Simulation summary

According to r2SCAN with HSE06 band edges, the V_Nb defect in fergusonite yttrium niobate has a number of singly occupied orbitals in the +3 charge state of 0.00, a number of singly occupied orbitals in the +2 charge state of 1, a number of singly occupied orbitals in the 0 charge state of 1, a number of singly occupied orbitals in the -1 charge state of 0.00, a number of singly occupied orbitals in the -2 charge state of 1 and a number of singly occupied orbitals in the -3 charge state of 0.00.
At the PET-OMat-S+D3(BJ) (machine-learned potential) level, BaVF6 in No. 148 (remark: without LO-TO splitting) shows a highest phonon wavenumber at q = 0 (without LO–TO splitting) of 579 cm-1.
According to DFT-r2SCAN, the (100) Y2MgGe2 surface in No. 127 (terminated by a half-occupied layer of Mg over Ge) has a mean of the two principal surface stresses (tension positive) of 0.7 N/m.
At the rev-vdW-DF2 level, NaCl-type potassium iodide shows a calculated bandgap energy of 3.9 eV. Experiment gives it a band gap of 6.0 eV (rocksalt).
According to r2SCAN with HSE06 band edges, Eu on Dy's site in Sr2DyNbO6 in P21/c (remark: 4f levels left out) has a trap level Et − Ev (+2/+1) of 0.84 eV, a trap depth Ec − Et (+2/+1) of 4.03 eV, a trap level Et − Ev (+1/0) of 1.30 eV, a trap depth Ec − Et (+1/0) of 3.57 eV, a trap level Et − Ev (0/-1) of 3.70 eV and a trap depth Ec − Et (0/-1) of 1.17 eV.
At the r2SCAN+U and HSE06 level, ZnNiFe4O8 in No. 160 shows a wavenumber of the highest-lying longitudinal polar phonon of 684 cm-1.
According to r2SCAN+rVV10, K3PaTi2Te6 in No. 12 has a principal EFG component Vzz at the Ti site of -3.11 ×10²¹ V/m², an asymmetry parameter of the electric field gradient at Ti of 0.51, a Ti quadrupolar coupling constant CQ (absolute value) of 18.6 MHz and a max. NQR freq. (Ti) of 3.87 MHz.
At the DFT-r2SCAN level, TaVSn in I4mm shows a partial DOS of Ta 5d states at EF per eV and Ta atom of 0.40, a partial DOS of V 3d states at EF per eV and V atom of 0.64, a partial DOS of Sn 5s states at EF per eV and Sn atom of 0.012 and a partial DOS of Sn 5p states at EF per eV and Sn atom of 0.061.
According to DFT-r2SCAN, Sc2Rh6P in No. 225 has a reflectance dip wavelength of 460 nm and a reflectance R(λ_dip) of 50 %.
According to DFT-r2SCAN, InTi3Se6 in R-3 has an unscreened plasma frequency of 2.1 eV, a root-mean-square Fermi velocity of 0.33 ×10⁶ m/s, an ω_log of 13 meV, a ħω̄_2 of 17 meV, an Eliashberg function moment 2∫ω α²F(ω) dω of 100 meV² and a phonon energy at which the cumulative electron-phonon coupling λ(ω) reaches half its total of 16 meV.
At the r2SCAN+rVV10 level, Pd5AlI2 in No. 139 shows an unscreened Drude plasma energy of 2.27 eV, a minimum unscreened ħω_p over polarizations of 1.29 eV, a lowest plasmon energy of 15.25 eV, a solar absorptance of an opaque sample of 51 %, a visible light transmittance of a 10 nm film of 24 % and a width of the photon-energy range with hyperbolic dispersion of 0.00 eV.
At the r2SCAN+rVV10 level, Cs2Np2ZrSe6 in No. 12 shows a depth of the other spin channel's band edge below the valence band maximum of 1.59 eV and an energy of the other spin channel's band edge above the conduction band minimum of 0.27 eV.